{"compound": "ScGa", "space_group": "Cmcm, no. 63", "method": "r2SCAN meta-GGA", "net transport spin polarization along the majority-spin direction [%]": 30, "lowest Drude plasma frequency in any crystal direction [eV]": 2.92, "highest Drude plasma frequency along any direction [eV]": 3.90, "resistivity × mean free path (ρλ) [10⁻¹⁶ Ω m²]": 16.2, "ρ × λ (best axis) [10⁻¹⁶ Ω m²]": 12.7, "resistivity scaling figure of merit ρ0 × λ (worst axis) [10⁻¹⁶ Ω m²]": 22.6}
{"compound": "LiCu4Sn", "space_group": "F-43m, no. 216", "method": "r2SCAN meta-GGA", "net transport spin polarization along the majority-spin direction [%]": 0.00, "lowest Drude plasma frequency in any crystal direction [eV]": 6.33, "highest Drude plasma frequency along any direction [eV]": 6.33, "resistivity × mean free path (ρλ) [10⁻¹⁶ Ω m²]": 8.8, "ρ × λ (best axis) [10⁻¹⁶ Ω m²]": 8.8, "resistivity scaling figure of merit ρ0 × λ (worst axis) [10⁻¹⁶ Ω m²]": 8.8}
{"compound": "Y4MgCo", "space_group": "F-43m, no. 216", "method": "r2SCAN meta-GGA", "net transport spin polarization along the majority-spin direction [%]": 0.00, "lowest Drude plasma frequency in any crystal direction [eV]": 0.84, "highest Drude plasma frequency along any direction [eV]": 0.84, "resistivity × mean free path (ρλ) [10⁻¹⁶ Ω m²]": 70.9, "ρ × λ (best axis) [10⁻¹⁶ Ω m²]": 70.9, "resistivity scaling figure of merit ρ0 × λ (worst axis) [10⁻¹⁶ Ω m²]": 70.9}
{"compound": "Hf4CN3", "space_group": "P-3m1", "method": "r2SCAN meta-GGA", "net transport spin polarization along the majority-spin direction [%]": 0.00, "lowest Drude plasma frequency in any crystal direction [eV]": 3.14, "highest Drude plasma frequency along any direction [eV]": 5.17, "resistivity × mean free path (ρλ) [10⁻¹⁶ Ω m²]": 17.1, "ρ × λ (best axis) [10⁻¹⁶ Ω m²]": 14.1, "resistivity scaling figure of merit ρ0 × λ (worst axis) [10⁻¹⁶ Ω m²]": 29.9}
{"compound": "MgRu", "space_group": "P4/mmm, no. 123", "method": "r2SCAN meta-GGA", "net transport spin polarization along the majority-spin direction [%]": 0.00, "lowest Drude plasma frequency in any crystal direction [eV]": 4.43, "highest Drude plasma frequency along any direction [eV]": 6.55, "resistivity × mean free path (ρλ) [10⁻¹⁶ Ω m²]": 9.4, "ρ × λ (best axis) [10⁻¹⁶ Ω m²]": 7.9, "resistivity scaling figure of merit ρ0 × λ (worst axis) [10⁻¹⁶ Ω m²]": 15.6}
{"compound": "Ta2Ge", "space_group": "Pnma, no. 62", "method": "r2SCAN meta-GGA", "net transport spin polarization along the majority-spin direction [%]": 0.00, "lowest Drude plasma frequency in any crystal direction [eV]": 2.64, "highest Drude plasma frequency along any direction [eV]": 3.60, "resistivity × mean free path (ρλ) [10⁻¹⁶ Ω m²]": 22.7, "ρ × λ (best axis) [10⁻¹⁶ Ω m²]": 19.2, "resistivity scaling figure of merit ρ0 × λ (worst axis) [10⁻¹⁶ Ω m²]": 32.3}
{"compound": "Y3N2Cl", "space_group": "P63/mmc, no. 194", "method": "r2SCAN meta-GGA", "net transport spin polarization along the majority-spin direction [%]": 0.00, "lowest Drude plasma frequency in any crystal direction [eV]": 1.35, "highest Drude plasma frequency along any direction [eV]": 3.44, "resistivity × mean free path (ρλ) [10⁻¹⁶ Ω m²]": 26.5, "ρ × λ (best axis) [10⁻¹⁶ Ω m²]": 19.1, "resistivity scaling figure of merit ρ0 × λ (worst axis) [10⁻¹⁶ Ω m²]": 120.6}
{"compound": "HgZn2", "space_group": "Cmcm, no. 63", "method": "r²SCAN+rVV10", "net transport spin polarization along the majority-spin direction [%]": 0.00, "Fermi velocity (RMS average) [10⁵ m/s]": 13.97, "lowest Drude plasma frequency in any crystal direction [eV]": 7.25, "resistivity × mean free path (ρλ) [10⁻¹⁶ Ω m²]": 12.8, "ρ × λ (best axis) [10⁻¹⁶ Ω m²]": 12.4, "resistivity scaling figure of merit ρ0 × λ (worst axis) [10⁻¹⁶ Ω m²]": 13.4}